beta-Li3TaO4 (C2/c), holes | r2SCAN with spin–orbit coupling | Seebeck coefficient at 900 K (doping 1e+18 per cm³) 897 μV/K | Seebeck coefficient at 900 K (doping 1e+19 per cm³) 698 μV/K | Seebeck coefficient at 900 K (doping 1e+20 per cm³) 500 μV/K | Seebeck coefficient at 900 K (doping 1e+21 per cm³) 304 μV/K
In4AsP3 (P-43m), holes | r2SCAN with spin–orbit coupling (remark: The undoped crystal's own electrons and holes change the coefficient by 10 μV/K or more up to 10¹⁸ per cm³ at 900 K, and the second set's often at heavier doping and lower temperature too. Those values hang on the gap, and on giving electrons and holes the same relaxation time. r2SCAN usually makes a gap too narrow. HSE06 gives these bands a gap of 1.10 eV) | Seebeck coefficient at 900 K (doping 1e+18 per cm³) 562 μV/K | Seebeck coefficient at 900 K (doping 1e+19 per cm³) 474 μV/K | Seebeck coefficient at 900 K (doping 1e+20 per cm³) 284 μV/K | Seebeck coefficient at 900 K (doping 1e+21 per cm³) 121 μV/K